Calculated properties

Crystal, Space group, Case, Method, Remark, Result
orthorhombic perovskite YScO3 (100) with a rutile-type IrO2 (100) overlayer, -, -, r2SCAN+rVV10, -, shortest distance across 1.95 Å; interface dipole 2.01 eV
Mn4Fe3Co8Al, No. 221, -, r2SCAN meta-GGA, -, shear modulus 123 GPa; Young's modulus 304 GPa
(110) chalcopyrite AgInS2 surface, No. 122, -, r2SCAN+rVV10, -, surface energy 0.56 J/m2
L12 MgAg3, No. 221, -, r2SCAN meta-GGA, -, plasma energy 9.0 eV; root mean square Fermi speed 1.39 ×10⁶ m/s; coupling weighted logarithmic mean phonon energy 13 meV; coupling weighted root mean square phonon energy 16 meV; lambda times mean square phonon energy 53 meV²; phonon energy below which half of lambda lies 12 meV
K4Na2Si6O15, C2/c, "O vacancy, site 8f at 0.14 0.11 0.62", r2SCAN with HSE06 band edges, further charges may be stable, zero phonon line (electron capture at charge +1) 3.29 eV; relaxation energy (electron capture at charge +1) 1.61 eV; mean phonon energy (electron capture at charge +1) 69 meV; lower bound on the Huang Rhys factor (electron capture at charge +1) 23.2; classical barrier to nonradiative capture (electron capture at charge +1) 0.44 eV; emission peak if radiative (electron capture at charge +1) 1.68 eV
Fe13Si2, P-1, (113) surface, r2SCAN meta-GGA, -, work function 4.73 eV
TaRh2B4, No. 71, using the TaCo2B4 cell parameters, PBEsol+DMFT, -, largest lasting moment of a d shell in the paramagnet 0.044 μB; largest instantaneous moment of a d shell 1.240 μB; mass enhancement of the quasiparticles 1.043
CaNb2O3(PO4)2, No. 15, free holes, r2SCAN + spin-orbit coupling, "The holes are so heavy that they may hop rather than move in bands, which the calculation assumes", Seebeck coefficient at 300 K (doping 1e+18 per cm³) 662 μV/K; Seebeck coefficient at 300 K (doping 1e+19 per cm³) 464 μV/K; Seebeck coefficient at 300 K (doping 1e+20 per cm³) 268 μV/K; Seebeck coefficient at 300 K (doping 1e+21 per cm³) 90 μV/K
YSi2TaSe8, No. 119, -, r2SCAN meta-GGA, -, lowest optical phonon at the zone centre (negative if imaginary) -48.18 cm⁻¹
Sc8BiSbTe6, No. 71, -, SevenNet-l3i5 (machine-learned potential), -, shear modulus (Hill average) 27.94 GPa; Young's modulus (Hill average) 73.20 GPa; highest zone-centre vibration of the computed cell 195.4 cm⁻¹; energy of mixing from Sc4SbTe3 and Sc4BiTe3 in the Cmmm structure 0.185 meV/atom; Poisson's ratio (Hill average) 0.310; longitudinal speed of sound in a polycrystal 4.149 km/s
AgZn2AlS4, No. 121, -, r2SCAN meta-GGA, -, hole mass (in the ab plane) 1.7 m_e; hole mass (along c) 1.5 m_e
Li2BaCu2P2, R-3m, -, r2SCAN meta-GGA, -, field gradient Vzz (Li) -0.01 ×10²¹ V/m²; field gradient Vzz (Ba) -10.6 ×10²¹ V/m²; field gradient's asymmetry (Ba) 0.00; quadrupole coupling size (Ba) 60.8 MHz; highest NQR line (Ba) 30.4 MHz; field gradient Vzz (Cu) 9.61 ×10²¹ V/m²
In4GaAlN6, No. 146, "neutral Va_{N} (next to 1 Ga and 3 In), supercell size: 24 atoms", DFT (PBEsol), -, computed widest gap near the Fermi level 0.928 eV; computed gap between filled and empty levels 0.000 eV
CdRhF6, No. 148, -, HSE06 hybrid DFT, -, sizes of the largest moments within atomic spheres (Rh) 0.63 μB
SrCaCuO3, No. 12, -, r2SCAN meta-GGA, -, bulk modulus 116 GPa
beta-CaB4O7, -, at T = 600 K, r2SCAN meta-GGA, -, lattice thermal conductivity (a) 3.9 W/(m K); lattice thermal conductivity (b) 5.9 W/(m K); lattice thermal conductivity (c) 5.8 W/(m K)
CsV2TeO8, No. 147, -, r2SCAN meta-GGA, -, interband ε2 (0.5 eV) 0.00; interband ε2 (0.75 eV) 0.00; interband ε2 (1 eV) 0.00; interband ε2 (1.25 eV) 1.7; interband ε2 (1.5 eV) 6.6; interband ε2 (2 eV) 0.02
SrPd4Sn2, No. 140, -, r2SCAN meta-GGA, -, states at the Fermi level per eV per atom of its element (Sr 4d) 0.28; states at the Fermi level per eV per atom of its element (Pd 4d) 0.22; states at the Fermi level per eV per atom of its element (Sn 5s) 0.064; states at the Fermi level per eV per atom of its element (Sn 5p) 0.51
B6P, No. 166, -, r2SCAN meta-GGA, -, volume 8.7 Å³/atom
TiSn2O6, P42/mnm, -, r2SCAN meta-GGA, -, field gradient Vzz (Ti) 2.64 ×10²¹ V/m²; field gradient's asymmetry (Ti) 0.46; quadrupole coupling size (Ti) 15.8 MHz; highest NQR line (Ti) 3.31 MHz; field gradient Vzz (Sn) 4.55 ×10²¹ V/m²; field gradient's asymmetry (Sn) 0.69
Na3Ba3AsP2, No. 189, -, r2SCAN meta-GGA, -, r2SCAN gap without the coupling 1.24 eV
Y2RhSnSi, No. 12, -, r2SCAN meta-GGA, -, colour CIELAB (L*) 73; colour CIELAB (a*) -1; colour CIELAB (b*) 1; colour CIELAB (C*) 1
SrMgIn2Ga2, No. 164, -, r2SCAN meta-GGA, -, resistivity times mean free path along worst axis 18.5 ×10⁻¹⁶ Ω m²
Ga2Al3P3As2, No. 44, -, r2SCAN meta-GGA, -, volume 21.3 Å³/atom